First-principles data

[HSE06] ZnMgGe2O6 (space group C2/c, No. 15): computed Eg (direct) = 4.56 eV, computed band gap with SOC = 4.39 eV
[HSE06] α-manganese sulphate: computed Eg (direct) = 6.15 eV